Simulation summary

BiMnO₂(OH) (Cc, no. 9) by BEEF-vdW → total magnetic moment 0.00 μB per formula unit
Fe₂Co₃Pt₃ (Fmmm, no. 69) by DFT-r2SCAN (remark: another spin order may be lower) → magnetic moment per formula unit 13.29 μB
Ba₂CaAgHf₃TaO₁₂ (P1, no. 1) by DFT-r2SCAN → magnetic moment 0.00 μB per formula unit
Cs₂AgF₅ (C2/m, no. 12) by DFT-r2SCAN → net magnetic moment 0.00 μB per formula unit
SrCa₂MgSi₂O₈ (P-3, no. 147) by DFT-r2SCAN → total magnetic moment 0.00 μB per formula unit
MgMnIn4Se3S5 (Cm) by DFT-HSE06 (remark: another spin order may be lower) → net magnetic moment 5.00 μB per formula unit
SbOF (antimony(III) oxyfluoride) (P2₁/c, no. 14) by vdW-DF-cx → net moment 0.00 μB/formula unit
Cu₂MoBr₆ (R-3, no. 148) by PBEsol+SOC → total spin moment per formula unit 2.00 μB
Fe₄BeB (I422, no. 97) by DFT-r2SCAN → magnetic moment per formula unit 9.85 μB
SrNi₄Si₂ (I4/mcm, no. 140) by DFT-r2SCAN → total spin moment per formula unit 0.00 μB
WC-type niobium nitride (P-6m2, no. 187) by DFT-PBEsol → magnetic moment 0.00 μB per formula unit
Ag₂InAlSe₄ (I-4, no. 82) by r2SCAN+rVV10 → net magnetic moment per f.u. 0.00 μ_B